Computed values

CoFeTiGe in F-43m, cubic by r2SCAN (remark: metallic, and in good metals electrons carry most of the heat) → Pugh's ratio B/G 1.70, speed of sound (longitudinal) 6.40 km s⁻¹, sound velocity v_T (shear mode) 3.68 km s⁻¹, average sound speed v_avg 4.08 km s⁻¹, Debye temperature 528 K, lower limit of lattice thermal conductivity 1.4 W m⁻¹ K⁻¹
Ca5Si2N6 in C2/m by r2SCAN → Pugh's ratio B/G 2.03, speed of sound (longitudinal) 7.50 km s⁻¹, sound velocity v_T (shear mode) 4.09 km s⁻¹, average sound speed v_avg 4.56 km s⁻¹, Debye temperature 562 K, lower limit of lattice thermal conductivity 1.5 W m⁻¹ K⁻¹
InAu4PdSr in I-4m2, tetragonal by r2SCAN (remark: metallic, and in good metals electrons carry most of the heat) → Pugh's ratio B/G 3.84, speed of sound (longitudinal) 3.29 km s⁻¹, sound velocity v_T (shear mode) 1.45 km s⁻¹, average sound speed v_avg 1.63 km s⁻¹, Debye temperature 178 K, lower limit of lattice thermal conductivity 0.46 W m⁻¹ K⁻¹
ZnRuCo2C in P4/mmm, tetragonal by r2SCAN (remark: metallic, and in good metals electrons carry most of the heat) → Pugh's ratio B/G 2.22, speed of sound (longitudinal) 6.27 km s⁻¹, sound velocity v_T (shear mode) 3.33 km s⁻¹, average sound speed v_avg 3.72 km s⁻¹, Debye temperature 494 K, lower limit of lattice thermal conductivity 1.4 W m⁻¹ K⁻¹
ordered Ba0.5Ca0.5Sn in Cmcm, orthorhombic by r2SCAN (remark: metallic, and in good metals electrons carry most of the heat) → Pugh's ratio B/G 1.52, speed of sound (longitudinal) 3.61 km s⁻¹, sound velocity v_T (shear mode) 2.14 km s⁻¹, average sound speed v_avg 2.37 km s⁻¹, Debye temperature 217 K, lower limit of lattice thermal conductivity 0.42 W m⁻¹ K⁻¹
InAlMoO6 in P42nm by r2SCAN → Pugh's ratio B/G 2.18, speed of sound (longitudinal) 7.74 km s⁻¹, sound velocity v_T (shear mode) 4.13 km s⁻¹, average sound speed v_avg 4.61 km s⁻¹, Debye temperature 620 K, lower limit of lattice thermal conductivity 1.8 W m⁻¹ K⁻¹
ordered Ta0.5Nb1.5Ni in Fmm2, orthorhombic by r2SCAN (remark: metallic, and in good metals electrons carry most of the heat) → Pugh's ratio B/G 2.90, speed of sound (longitudinal) 5.47 km s⁻¹, sound velocity v_T (shear mode) 2.66 km s⁻¹, average sound speed v_avg 2.99 km s⁻¹, Debye temperature 356 K, lower limit of lattice thermal conductivity 0.96 W m⁻¹ K⁻¹
Ir7Sc3Si4 in C2/m, monoclinic by r2SCAN (remark: metallic, and in good metals electrons carry most of the heat) → Pugh's ratio B/G 2.24, speed of sound (longitudinal) 5.38 km s⁻¹, sound velocity v_T (shear mode) 2.85 km s⁻¹, average sound speed v_avg 3.18 km s⁻¹, Debye temperature 382 K, lower limit of lattice thermal conductivity 1.0 W m⁻¹ K⁻¹
PtTl2Cl6 in Fm-3m, cubic by r²SCAN+rVV10 → Pugh's ratio B/G 2.07, speed of sound (longitudinal) 2.62 km s⁻¹, sound velocity v_T (shear mode) 1.42 km s⁻¹, average sound speed v_avg 1.58 km s⁻¹, Debye temperature 161 K, lower limit of lattice thermal conductivity 0.35 W m⁻¹ K⁻¹
Sr2LiSi3 in Fddd, orthorhombic by r2SCAN (remark: metallic, and in good metals electrons carry most of the heat) → Pugh's ratio B/G 1.26, speed of sound (longitudinal) 5.66 km s⁻¹, sound velocity v_T (shear mode) 3.52 km s⁻¹, average sound speed v_avg 3.88 km s⁻¹, Debye temperature 400 K, lower limit of lattice thermal conductivity 0.85 W m⁻¹ K⁻¹
Y3AgAl2 in P4/mmm by r2SCAN (remark: metallic, and in good metals electrons carry most of the heat) → Pugh's ratio B/G 1.88, speed of sound (longitudinal) 4.78 km s⁻¹, sound velocity v_T (shear mode) 2.66 km s⁻¹, average sound speed v_avg 2.97 km s⁻¹, Debye temperature 308 K, lower limit of lattice thermal conductivity 0.68 W m⁻¹ K⁻¹
Ca3MgPt3 in Cmcm by r2SCAN (remark: metallic, and in good metals electrons carry most of the heat) → Pugh's ratio B/G 2.39, speed of sound (longitudinal) 3.80 km s⁻¹, sound velocity v_T (shear mode) 1.97 km s⁻¹, average sound speed v_avg 2.20 km s⁻¹, Debye temperature 233 K, lower limit of lattice thermal conductivity 0.54 W m⁻¹ K⁻¹
vacancy-ordered double perovskite TiK2Cl6 by r²SCAN+rVV10 → Pugh's ratio B/G 1.95, speed of sound (longitudinal) 3.76 km s⁻¹, sound velocity v_T (shear mode) 2.08 km s⁻¹, average sound speed v_avg 2.31 km s⁻¹, Debye temperature 235 K, lower limit of lattice thermal conductivity 0.51 W m⁻¹ K⁻¹
Tb6Cs2N2Te7 in C2/m, monoclinic by r²SCAN+rVV10 → Pugh's ratio B/G 2.07, speed of sound (longitudinal) 3.06 km s⁻¹, sound velocity v_T (shear mode) 1.66 km s⁻¹, average sound speed v_avg 1.85 km s⁻¹, Debye temperature 173 K, lower limit of lattice thermal conductivity 0.35 W m⁻¹ K⁻¹
ScMo2Fe9 in R-3m by r2SCAN (remark: metallic, and in good metals electrons carry most of the heat) → Pugh's ratio B/G 1.79, speed of sound (longitudinal) 6.14 km s⁻¹, sound velocity v_T (shear mode) 3.47 km s⁻¹, average sound speed v_avg 3.86 km s⁻¹, Debye temperature 486 K, lower limit of lattice thermal conductivity 1.3 W m⁻¹ K⁻¹
InAl3(BO3)4 in R32 by r2SCAN → Pugh's ratio B/G 1.90, speed of sound (longitudinal) 9.35 km s⁻¹, sound velocity v_T (shear mode) 5.20 km s⁻¹, average sound speed v_avg 5.79 km s⁻¹, Debye temperature 835 K, lower limit of lattice thermal conductivity 2.6 W m⁻¹ K⁻¹
CuAgSe in Cm, monoclinic by r²SCAN+rVV10 → Pugh's ratio B/G 3.02, speed of sound (longitudinal) 3.03 km s⁻¹, sound velocity v_T (shear mode) 1.45 km s⁻¹, average sound speed v_avg 1.63 km s⁻¹, Debye temperature 178 K, lower limit of lattice thermal conductivity 0.45 W m⁻¹ K⁻¹
InAu3Ag4Ba2 in P-4m2, tetragonal by r2SCAN (remark: metallic, and in good metals electrons carry most of the heat) → Pugh's ratio B/G 4.81, speed of sound (longitudinal) 2.81 km s⁻¹, sound velocity v_T (shear mode) 1.13 km s⁻¹, average sound speed v_avg 1.29 km s⁻¹, Debye temperature 131 K, lower limit of lattice thermal conductivity 0.33 W m⁻¹ K⁻¹
Cr6W7 in R-3m, rhombohedral by r2SCAN (remark: metallic, and in good metals electrons carry most of the heat) → Pugh's ratio B/G 3.38, speed of sound (longitudinal) 5.36 km s⁻¹, sound velocity v_T (shear mode) 2.47 km s⁻¹, average sound speed v_avg 2.78 km s⁻¹, Debye temperature 344 K, lower limit of lattice thermal conductivity 0.99 W m⁻¹ K⁻¹
V10Ge6B in P-31m by r2SCAN (remark: metallic, and in good metals electrons carry most of the heat) → Pugh's ratio B/G 1.41, speed of sound (longitudinal) 6.86 km s⁻¹, sound velocity v_T (shear mode) 4.14 km s⁻¹, average sound speed v_avg 4.57 km s⁻¹, Debye temperature 577 K, lower limit of lattice thermal conductivity 1.5 W m⁻¹ K⁻¹
InCuNiTi in F-43m, cubic by r2SCAN (remark: metallic, and in good metals electrons carry most of the heat) → Pugh's ratio B/G 2.87, speed of sound (longitudinal) 5.17 km s⁻¹, sound velocity v_T (shear mode) 2.52 km s⁻¹, average sound speed v_avg 2.83 km s⁻¹, Debye temperature 347 K, lower limit of lattice thermal conductivity 0.96 W m⁻¹ K⁻¹
Pd5HfMg4 in P4/mmm, tetragonal by r2SCAN (remark: metallic, and in good metals electrons carry most of the heat) → Pugh's ratio B/G 3.39, speed of sound (longitudinal) 3.87 km s⁻¹, sound velocity v_T (shear mode) 1.78 km s⁻¹, average sound speed v_avg 2.01 km s⁻¹, Debye temperature 236 K, lower limit of lattice thermal conductivity 0.64 W m⁻¹ K⁻¹
Pd4B in C2/c, monoclinic by r2SCAN (remark: metallic, and in good metals electrons carry most of the heat) → Pugh's ratio B/G 4.44, speed of sound (longitudinal) 4.56 km s⁻¹, sound velocity v_T (shear mode) 1.90 km s⁻¹, average sound speed v_avg 2.15 km s⁻¹, Debye temperature 268 K, lower limit of lattice thermal conductivity 0.82 W m⁻¹ K⁻¹
In2ZnGeN4 in I-42m, tetragonal by r2SCAN → Pugh's ratio B/G 2.19, speed of sound (longitudinal) 6.21 km s⁻¹, sound velocity v_T (shear mode) 3.31 km s⁻¹, average sound speed v_avg 3.70 km s⁻¹, Debye temperature 464 K, lower limit of lattice thermal conductivity 1.3 W m⁻¹ K⁻¹